DFT results

| compound | space group | theory | remark | mixing enthalpy with respect to P-31m SrTa<sub>2</sub>O<sub>6</sub> and P-31m SrTa<sub>2</sub>S<sub>6</sub> [meV per atom] |
|---|---|---|---|---|
| SrTa<sub>2</sub>SO<sub>5</sub> | Cm | DFT-PBEsol | doubtful: the cell and its end members may not have kept one structure | 7.599 |